Formula; System; Functional; r2SCAN superconducting transition temperature at a doping of 0.1 holes per atom [K]; r2SCAN superconducting transition temperature from anisotropic theory with 0.1 holes per atom [K]; EPC constant λ at a p-type doping level of 0.1 holes/atom (r2SCAN); ω_log (r2SCAN, 0.1 holes/atom) [meV]
orthorhombic BeN2Si; carriers: holes, per-atom: 0.1; r2SCAN; 13.4; 13.7; 0.61; 51.3